DFT results

HSE06+SOC predicts that mobile electrons in wurtzite CdSe has a Seebeck coefficient at 600 K (doping 1e+18 per cm³) of -310 μV/K and a Seebeck coefficient at 600 K (doping 1e+19 per cm³) of -136 μV/K.
r²SCAN+SOC gives holes in Y4O4S3 (Amm2, No. 38) a Seebeck coefficient at 600 K (doping 1e+18 per cm³) of 621 μV/K, a Seebeck coefficient at 600 K (doping 1e+19 per cm³) of 424 μV/K, a Seebeck coefficient at 600 K (doping 1e+20 per cm³) of 232 μV/K and a Seebeck coefficient at 600 K (doping 1e+21 per cm³) of 71 μV/K.